- Sc2BiTe (space group P63/mmc), (11-28) surface: DFT-r2SCAN work function 3.5 eV